Calculated properties

Formula  Symmetry  Theory  Remark  Result
MgPdPtZn  F-43m  r²SCAN  elastically unstable  elastic constant (C11) 111 GPa; elastic constant (C12) 164 GPa; elastic constant (C44) 83.1 GPa
Sr4Ni  Cmce, no. 64  r²SCAN+rVV10  -  elastic constant (C44) 6.2 GPa; elastic constant (C55) 9.4 GPa; elastic constant (C66) 7.0 GPa
La2Rh2Au3  C2/m  r²SCAN  -  elastic constant (C46) -0.9 GPa
AgScV2O7  C2, no. 5  r²SCAN  -  elastic constant (C11) 156 GPa; elastic constant (C12) 70.3 GPa; elastic constant (C13) 84.6 GPa; elastic constant (C22) 105 GPa; elastic constant (C23) 82.0 GPa; elastic constant (C33) 157 GPa
HTeO3  Pna21  r²SCAN+rVV10  -  elastic constant (C44) 33.2 GPa; elastic constant (C55) 33.3 GPa; elastic constant (C66) 33.9 GPa
La6RuAg5  Cmmm, no. 65  r²SCAN  -  elastic constant (C11) 73.0 GPa; elastic constant (C12) 48.0 GPa; elastic constant (C13) 45.0 GPa; elastic constant (C22) 80.5 GPa; elastic constant (C23) 51.1 GPa; elastic constant (C33) 77.2 GPa
Pr5Co2B6  R-3m  r²SCAN  -  elastic constant (C11) 227 GPa; elastic constant (C12) 47.8 GPa; elastic constant (C13) 37.9 GPa; elastic constant (C33) 123 GPa; elastic constant (C44) 45.0 GPa; elastic constant (C14) 1.6 GPa
Ca2LaYS4  P2/m  r²SCAN  -  elastic constant (C46) 20.7 GPa
Mg2Pd2Si  C2/c, no. 15  r²SCAN  -  elastic constant (C46) 16.2 GPa
MgPt4Zn2Ge  P4/mmm  r²SCAN  -  elastic constant (C11) 249 GPa; elastic constant (C12) 147 GPa; elastic constant (C13) 145 GPa; elastic constant (C33) 233 GPa; elastic constant (C44) 63.3 GPa; elastic constant (C66) 110 GPa
BaPdSn2  Cmcm, no. 63  r²SCAN  -  elastic constant (C11) 82.9 GPa; elastic constant (C12) 41.5 GPa; elastic constant (C13) 29.0 GPa; elastic constant (C22) 93.3 GPa; elastic constant (C23) 54.8 GPa; elastic constant (C33) 103 GPa
Li4(OH)3Br  P21/m  r²SCAN  -  elastic constant (C11) 48.6 GPa; elastic constant (C12) 15.0 GPa; elastic constant (C13) 16.8 GPa; elastic constant (C22) 35.7 GPa; elastic constant (C23) 13.8 GPa; elastic constant (C33) 37.9 GPa
NiCr2GeO6  R3, no. 146  r²SCAN+U  -  elastic constant (C15) 7.6 GPa
Cu2Au2Ga  C2/c, no. 15  r²SCAN  -  elastic constant (C46) -1.4 GPa
Y2NiCoO6  P21/c, no. 14  r²SCAN+U  -  elastic constant (C46) -7.8 GPa
HfS2  R-3m, no. 166  r²SCAN+rVV10  -  elastic constant (C11) 149 GPa; elastic constant (C12) 28.6 GPa; elastic constant (C13) 9.3 GPa; elastic constant (C33) 33.4 GPa; elastic constant (C44) 4.6 GPa; elastic constant (C14) -1.3 GPa